Simulation summary

Within DFT-r2SCAN, HfTiGe2Sb2 (P4mm) is found to have a conventional cell volume of 118.6 Å³ and a number of formula units Z of 1.